Calculated properties

formula; symmetry; functional; result
Rb7DyFe6O2(PO4)8; P-1, No. 2; r2SCAN+U; "net magnetic moment excluding 4f moments 10.00 μB per formula unit; magnetization excluding 4f moments 0.14 T"
Pr6Fe13Tl; I4/mcm, No. 140; r2SCAN; "net magnetic moment excluding 4f moments 29.86 μB per formula unit; magnetization excluding 4f moments 0.88 T; percent spin polarization at the Fermi level excluding 4f moments -51"
PrCo4B; P6/mmm, No. 191; r2SCAN; "net magnetic moment excluding 4f moments 4.41 μB per formula unit; magnetization excluding 4f moments 0.66 T; percent spin polarization at the Fermi level excluding 4f moments -31"
PrCrGe3; P6_3/mmc, No. 194; r2SCAN; net magnetic moment excluding 4f moments 0.00 μB per formula unit
CsSmMnBr6; P312, No. 149; r2SCAN+U+rVV10; "net magnetic moment excluding 4f moments 5 μB per formula unit; magnetization excluding 4f moments 0.17 T"
HoFeGe2; P21/m; r2SCAN; net magnetic moment excluding 4f moments 0.00 μB per formula unit
DyMnCu4P3; Pnma, No. 62; r2SCAN; net magnetic moment excluding 4f moments 0.00 μB per formula unit
Ba3Er2Cu2PtO10; C2/m, No. 12; r2SCAN; net magnetic moment excluding 4f moments 0.00 μB per formula unit
Nd2Cu2O5; Pbam, No. 55; r2SCAN; net magnetic moment excluding 4f moments 0.00 μB per formula unit